DFT results

compound  space group  method  cooling rate of a hot hole by polar phonons [eV/ps]  time between a hot hole's emissions of polar phonons [fs]  mass of a hot hole [mₑ]  difference 1/ε∞ − 1/ε0 behind the cooling
Cs2Te2  Pbam  r2SCAN+rVV10  0.491  7.5  0.952  0.0742